Computed values

crystal	space group	functional	result
Rh	Fm-3m	WC	cell volume (4 atoms) 54.59 Å³
ScAgGa	P63/mmc	GGA-PBEsol	unit cell volume 107.3 Å³; number of atoms in the cell 6
Na2SbInTe4	P2/m	MACE-MPA-0 (machine-learned potential)	cell volume V 253.1 Å³; number of formula units Z 1
Nb3Ir	Pm-3n	SCAN	conventional cell volume 134.2 Å³; number of formula units Z 2